Formula; Space group; Theory; Remark; Result
cubic Co2ZnSn; Fm-3m; r2SCAN+rVV10; -; unit cell volume (Z = 4) 209.4 Å³
tetragonal SiZrN2; P4/mmm; r²SCAN; -; unit cell volume (Z = 1) 45.59 Å³
tetragonal CrHfPt6; P4/mmm; PET-OMat-S (machine-learned potential); -; "unit cell volume 125.8 Å³; number of formula units Z 1"
monoclinic K2BaCd2S4; C2/m; GGA-PBEsol; -; "unit cell volume 524.2 Å³; number of atoms in the cell 18; volume per atom 29.12 Å³"
tetragonal Ba2ZrTiO6; P4mm; GGA-PBE; -; unit cell volume (10 atoms) 142.1 Å³
monoclinic Rb3CeAc2O6; C2/m; r2SCAN+U; -; "unit cell volume 495.1 Å³; number of atoms in the cell 24; volume per atom 20.63 Å³"
CaZn(AsO4)F; C2/c; r²SCAN; -; "unit cell volume 393.9 Å³; number of formula units Z 4; volume per atom 12.31 Å³"
tetragonal Ta2MoNi; P4/mmm; r2SCAN+rVV10; -; "unit cell volume 61.48 Å³; number of atoms in the cell 4"
zinc blende gallium arsenide; F-43m; LDA; -; "unit cell volume 177.7 Å³; number of formula units Z 4"
Ti4Pd3PtGe4; P-43m; rev-vdW-DF2; -; "unit cell volume 211.9 Å³; number of formula units Z 1"
monoclinic K2PO4; C2/m; r²SCAN; -; "unit cell volume 438.2 Å³; number of formula units Z 4"
rhombohedral Y2CBr2; R-3m; PET-MAD-S 1.6+D3(BJ) (machine-learned potential); -; unit cell volume (hexagonal axes, 15 atoms) 354.9 Å³
orthorhombic BaCaCu; Cmcm; r2SCAN+rVV10; -; "unit cell volume (12 atoms) 430.4 Å³; volume per atom 35.87 Å³"
Pb4CGe3; P3m1; HSE; -; unit cell volume (Z = 1) 221.2 Å³
tetragonal Au2GaSn2Sb; P-4m2; GGA-PBEsol; -; unit cell volume (6 atoms) 141.9 Å³
monoclinic Ti7FeCo5; Cm; EAM (force field); doubtful: it relaxed to a cell whose proportions differ from the given one's by over 8%; "unit cell volume 375.3 Å³; number of formula units Z 2"